Calculated properties

Ca3N2 (P-3m1) | r2SCAN | net magnetic moment μ: 0.0 μ_B/atom
AlMn (P4/mmm), uniaxially strained by -2.25% along [001], zero transverse strain | r2SCAN | net magnetic moment μ: 1.3 μ_B/atom
PtSi23O48 (Cmmm) | r2SCAN0 | net magnetic moment μ: 0.0 μ_B/atom
Ga4Ni3Mg2 (Fmmm) | r2SCAN | net magnetic moment μ: 0.0 μ_B/atom